Sc4As3Te (Cmmm) / r2SCAN+rVV10 / shear modulus G: 60 GPa / Young's modulus E: 146 GPa
YFeGe2O7 (C2/m) / r2SCAN+U / shear modulus G: 30.5 GPa / Young's modulus E: 84.2 GPa / ν: 0.38 / ρ: 4.90 g cm⁻³ / hydrostatic bulk modulus: 107 GPa / universal anisotropy index (5G_V/G_R + K_V/K_R − 6): 12
CuSiO3 (P6_3/m) / r2SCAN+U+rVV10 / shear modulus G: 24 GPa / Young's modulus E: 61 GPa
Hf2NbPd (P4/mmm) / DFT (r2SCAN) / shear modulus G: 40.3 GPa / Young's modulus E: 111 GPa / ν: 0.37 / ρ: 12.3 g cm⁻³ / hydrostatic bulk modulus: 147 GPa / universal anisotropy index (5G_V/G_R + K_V/K_R − 6): 3.6
EuGd3S4 (Pmmm) / DFT (r2SCAN) / shear modulus G: 53 GPa / Young's modulus E: 132 GPa
Cs2TiO(P2O7) (P212121) / DFT (r2SCAN) / shear modulus G: 16.2 GPa / Young's modulus E: 41.0 GPa / ν: 0.27 / ρ: 3.58 g cm⁻³ / hydrostatic bulk modulus: 28.3 GPa / universal anisotropy index (5G_V/G_R + K_V/K_R − 6): 0.94
Cu5S4 (I-42m) / DFT (r2SCAN) / shear modulus G: 29 GPa / Young's modulus E: 80 GPa
HfNi2Rh (P4/mmm) / DFT-PBEsol / shear modulus G: 102 GPa / Young's modulus E: 264 GPa
Zr5TiAl3 (P6_3/mcm) / DFT (r2SCAN) / shear modulus G: 59.8 GPa / Young's modulus E: 151 GPa / ν: 0.26 / ρ: 5.37 g cm⁻³ / hydrostatic bulk modulus: 106 GPa / universal anisotropy index (5G_V/G_R + K_V/K_R − 6): 0.16
Y3Au2In3 (P-62m) / DFT (r2SCAN) / shear modulus G: 36.3 GPa / Young's modulus E: 94.4 GPa / ν: 0.30 / ρ: 8.60 g cm⁻³ / hydrostatic bulk modulus: 77.8 GPa / universal anisotropy index (5G_V/G_R + K_V/K_R − 6): 0.76
Ca2TaWO6 (P2_1/c) / r2SCAN+U / shear modulus G: 84.0 GPa / Young's modulus E: 218 GPa / ν: 0.30 / ρ: 7.32 g cm⁻³ / hydrostatic bulk modulus: 177 GPa / universal anisotropy index (5G_V/G_R + K_V/K_R − 6): 0.64
Hf2CoGe2 (C2/m) / DFT (r2SCAN) / shear modulus G: 74.0 GPa / ν: 0.30 / ρ: 11.4 g cm⁻³ / hydrostatic bulk modulus: 156 GPa / K/μ: 2.13
PdSiTe4 (C2/m) / r2SCAN+rVV10 / shear modulus G: 23.4 GPa / Young's modulus E: 59.8 GPa / ν: 0.28 / ρ: 6.82 g cm⁻³ / hydrostatic bulk modulus: 40.1 GPa / universal anisotropy index (5G_V/G_R + K_V/K_R − 6): 1.7
Sn4(C2O4)(PO4)2 (P21/c) / DFT (r2SCAN) / shear modulus G: 17.2 GPa / Young's modulus E: 39.4 GPa / ν: 0.15 / ρ: 4.04 g cm⁻³ / hydrostatic bulk modulus: 17.4 GPa / universal anisotropy index (5G_V/G_R + K_V/K_R − 6): 1.4
CaMnSn (P4/nmm) / DFT (r2SCAN) / shear modulus G: 34.0 GPa / Young's modulus E: 82.6 GPa / ν: 0.22 / ρ: 4.71 g cm⁻³ / hydrostatic bulk modulus: 48.4 GPa / universal anisotropy index (5G_V/G_R + K_V/K_R − 6): 0.19
RbZnO (Immm) / r2SCAN+rVV10 / shear modulus G: 9.8 GPa / Young's modulus E: 26.7 GPa / ν: 0.36 / ρ: 3.79 g cm⁻³ / hydrostatic bulk modulus: 30.2 GPa / universal anisotropy index (5G_V/G_R + K_V/K_R − 6): 4.7